* Sn2ZnPb2Te5 (P4mm): PET-MAD-S 1.6 (machine-learned potential) formation energy -0.2 eV per atom
* NiCo2 (Pnma): r²SCAN formation energy 0.0 eV per atom
* Pb3O4 (Pnnm): r2SCAN+rVV10 formation energy -1.1 eV per atom [measured: Pb3O4 (tetragonal, P42/mbc): formation enthalpy = -723 kJ/mol]
* BiLiTe2 (P3m1): rev-vdW-DF2 formation energy -0.5 eV per atom
* Mo2TaN3 (P-62m): PBEsol formation energy -0.8 eV per atom
* TlCu3O2 (P-3m1): r²SCAN formation energy -0.5 eV per atom
* CaLaNiN (Cmcm): r²SCAN formation energy -0.8 eV per atom
* Sn2CaP2 (P63/mmc): optB86b-vdW formation energy -0.5 eV per atom
* ThSi (Pnma): r²SCAN formation energy -0.7 eV per atom [measured: formation enthalpy = -126 kJ/mol (298 K)]
* Au2KCsCl6 (I-4m2): r2SCAN+rVV10 formation energy -1.3 eV per atom
* IrBa (Cmcm), spin polarisation off: r²SCAN formation energy -0.3 eV per atom
* AgIn3 (P-3m1): PBEsol formation energy 0.0 eV per atom
* Mg2SiS4 (Pna21): r²SCAN formation energy -1.2 eV per atom
* SrCdTl2 (P4/mmm): PBEsol formation energy -0.3 eV per atom
* La2Au2In (P4/mbm): r²SCAN formation energy -0.9 eV per atom
* scheelite-type MoSrO4: PBEsol formation energy -2.6 eV per atom [measured: formation enthalpy = -371.3 kcal/mol (298 K)]
* NbTaN2Cl2 (Pmm2): r²SCAN formation energy -1.4 eV per atom
* MoWC (R3m): SevenNet-l3i5 (machine-learned potential) formation energy -0.1 eV per atom
* Bi2TeS2 (P3m1): r²SCAN formation energy -0.4 eV per atom
* Au4Ca3 (Pmma): PBE formation energy -0.8 eV per atom
* NbSiC2 (P3m1): r²SCAN formation energy 0.0 eV per atom
* Hg2SeO2F2 (P2/c): r2SCAN+rVV10 formation energy -1.1 eV per atom
* PbCdO3 (R-3c): PBEsol formation energy -0.8 eV per atom
* TlLiTe (P4/nmm): r2SCAN+rVV10 formation energy -0.7 eV per atom
* CeZnF6 (Fm-3m): r2SCAN+U formation energy -3.4 eV per atom
* Mo2W2Ge3Si5 (Amm2): PBE formation energy -0.2 eV per atom
* NiLa2I2 (P-6m2): r²SCAN formation energy -1.0 eV per atom
* BeLiH3 (P21): r²SCAN formation energy -0.3 eV per atom
* NiV (P4/mmm): PBE formation energy -0.2 eV per atom
* Zn3Ir4Sc (Cmmm): r²SCAN formation energy -0.4 eV per atom
* NaBF4 (F-43m): r²SCAN formation energy -3.0 eV per atom [measured: NaBF4 (Cmcm): formation enthalpy = -1844.7 kJ/mol (298 K)]
* WS2 (P-3m1): PBE formation energy -0.5 eV per atom [measured: WS2 (C7, P63/mmc): formation enthalpy = -0.8962 eV/atom (298.15 K)]